Computed values

KCd5Cl11 (space group C2/m) by r²SCAN+rVV10 → convex hull distance ΔE_hull 74 meV atom⁻¹, cohesive energy 2.76 eV/atom, crystallographic density D_x 3.69 g/cm^3
Na2SiAs2 (space group Ibam) by DFT-r2SCAN → convex hull distance ΔE_hull 0.0 meV atom⁻¹, cohesive energy 2.99 eV/atom, crystallographic density D_x 3.11 g/cm^3
Pu3HgK4O12 (space group P-1) by r²SCAN+U → convex hull distance ΔE_hull 43 meV atom⁻¹, crystallographic density D_x 6.86 g/cm^3
UPaO4 (space group I41/amd) by r²SCAN+U → convex hull distance ΔE_hull 0.0 meV atom⁻¹, crystallographic density D_x 10.76 g/cm^3
C11H13ClF3N3O4S3 (space group Cc) by r²SCAN+rVV10 → convex hull distance ΔE_hull 298 meV atom⁻¹, cohesive energy 4.49 eV/atom, crystallographic density D_x 1.78 g/cm^3
Bi3SbSe6 (space group P21/m) by r²SCAN+rVV10 → convex hull distance ΔE_hull 24 meV atom⁻¹, cohesive energy 3.04 eV/atom, crystallographic density D_x 6.94 g/cm^3, heat of formation with spin-orbit effects included -0.297 eV/atom
Ru2ZnSr6O12 (space group C2/m) by DFT-r2SCAN → convex hull distance ΔE_hull 0.0 meV atom⁻¹, cohesive energy 5.21 eV/atom, crystallographic density D_x 5.63 g/cm^3
LuNa2F6 (space group P1) by DFT-r2SCAN → convex hull distance ΔE_hull 44 meV atom⁻¹, cohesive energy 4.56 eV/atom, crystallographic density D_x 5.21 g/cm^3
KHS3 (space group P21) by DFT-r2SCAN → convex hull distance ΔE_hull 28 meV atom⁻¹, cohesive energy 2.93 eV/atom, crystallographic density D_x 1.96 g/cm^3
Li2AmBr6 (space group P-31m) by r²SCAN+rVV10 → convex hull distance ΔE_hull 44 meV atom⁻¹, cohesive energy 3.19 eV/atom, crystallographic density D_x 4.86 g/cm^3, heat of formation with spin-orbit effects included -1.577 eV/atom
ErLiCs2Br6 (space group R-3m) by r²SCAN+rVV10 (remark: 4f levels left out) → convex hull distance ΔE_hull 0.0 meV atom⁻¹, crystallographic density D_x 4.65 g/cm^3
C34H26 (space group P-1) by r²SCAN+rVV10 → convex hull distance ΔE_hull 171 meV atom⁻¹, cohesive energy 5.35 eV/atom, crystallographic density D_x 1.23 g/cm^3
NpCa2Rb2O6 (space group C2/m) by DFT-r2SCAN → convex hull distance ΔE_hull 32 meV atom⁻¹, cohesive energy 5.32 eV/atom, crystallographic density D_x 4.83 g/cm^3, heat of formation with spin-orbit effects included -2.889 eV/atom
Ti2KCl6 (space group C2/m) by r²SCAN+U+rVV10 → convex hull distance ΔE_hull 7 meV atom⁻¹, crystallographic density D_x 2.38 g/cm^3
CuCa2Li7N4 (space group Imm2) by DFT-r2SCAN → convex hull distance ΔE_hull 16 meV atom⁻¹, cohesive energy 3.30 eV/atom, crystallographic density D_x 2.33 g/cm^3
LuTa3O9 (space group P21/m) by DFT-r2SCAN → convex hull distance ΔE_hull 5 meV atom⁻¹, cohesive energy 7.42 eV/atom, crystallographic density D_x 9.07 g/cm^3, heat of formation with spin-orbit effects included -3.281 eV/atom
TaU3Cs2O12 (space group C2/m) by r²SCAN+U → convex hull distance ΔE_hull 5 meV atom⁻¹, crystallographic density D_x 6.74 g/cm^3
BiLaSrRaO6 (space group P-1) by DFT-r2SCAN → convex hull distance ΔE_hull 25 meV atom⁻¹, cohesive energy 5.20 eV/atom, crystallographic density D_x 7.47 g/cm^3, heat of formation with spin-orbit effects included -2.500 eV/atom
ZrHfCa2N4 (space group P2/m) by DFT-r2SCAN → convex hull distance ΔE_hull 1 meV atom⁻¹, cohesive energy 6.21 eV/atom, crystallographic density D_x 6.42 g/cm^3, heat of formation with spin-orbit effects included -1.791 eV/atom
Pa2LiBr11 (space group Ibam) by r²SCAN+rVV10 → convex hull distance ΔE_hull 80 meV atom⁻¹, cohesive energy 3.78 eV/atom, crystallographic density D_x 4.07 g/cm^3, heat of formation with spin-orbit effects included -1.528 eV/atom
Ca2MnSnCl8 (space group P2/m) by r²SCAN+U+rVV10 → convex hull distance ΔE_hull 36 meV atom⁻¹, crystallographic density D_x 2.79 g/cm^3, heat of formation with spin-orbit effects included -2.023 eV/atom
AgTl2K3I6 (space group C2/m) by r²SCAN+rVV10 → convex hull distance ΔE_hull 51 meV atom⁻¹, cohesive energy 2.70 eV/atom, crystallographic density D_x 4.84 g/cm^3, heat of formation with spin-orbit effects included -1.053 eV/atom
C12H18O5 (space group P-1) by r²SCAN+rVV10 → convex hull distance ΔE_hull 247 meV atom⁻¹, cohesive energy 4.54 eV/atom, crystallographic density D_x 1.46 g/cm^3
Cu2CoFe3P6O24 (space group R3) by r²SCAN+U → convex hull distance ΔE_hull 83 meV atom⁻¹, crystallographic density D_x 3.61 g/cm^3
YLi2SbS4 (space group Imma) by DFT-r2SCAN → convex hull distance ΔE_hull 32 meV atom⁻¹, cohesive energy 4.13 eV/atom, crystallographic density D_x 3.55 g/cm^3, heat of formation with spin-orbit effects included -1.419 eV/atom
ScRbFr2Br6 (space group Fm-3m) by r²SCAN+rVV10 → convex hull distance ΔE_hull 24 meV atom⁻¹, crystallographic density D_x 4.47 g/cm^3, heat of formation with spin-orbit effects included -2.009 eV/atom
Os2Cs4OCl10 (space group Pbca) by r²SCAN+rVV10 → convex hull distance ΔE_hull 12 meV atom⁻¹, cohesive energy 3.73 eV/atom, crystallographic density D_x 4.29 g/cm^3, heat of formation with spin-orbit effects included -1.597 eV/atom
Li2Tl2NpTe4 (space group C2/m) by r²SCAN+rVV10 → convex hull distance ΔE_hull 47 meV atom⁻¹, cohesive energy 3.41 eV/atom, crystallographic density D_x 7.02 g/cm^3, heat of formation with spin-orbit effects included -0.831 eV/atom
Sc3LaTe6 (space group P21/m) by r²SCAN+rVV10 → convex hull distance ΔE_hull 32 meV atom⁻¹, cohesive energy 4.72 eV/atom, crystallographic density D_x 5.76 g/cm^3, heat of formation with spin-orbit effects included -1.517 eV/atom
TlCO3 (space group R-3) by DFT-r2SCAN → convex hull distance ΔE_hull 0.0 meV atom⁻¹, cohesive energy 4.86 eV/atom, crystallographic density D_x 5.99 g/cm^3, heat of formation with spin-orbit effects included -1.185 eV/atom
WIn2CsF8 (space group P-1) by r²SCAN+U → convex hull distance ΔE_hull 213 meV atom⁻¹, crystallographic density D_x 5.15 g/cm^3
SrN3Br (space group P21/m) by DFT-r2SCAN → convex hull distance ΔE_hull 43 meV atom⁻¹, cohesive energy 4.38 eV/atom, crystallographic density D_x 3.81 g/cm^3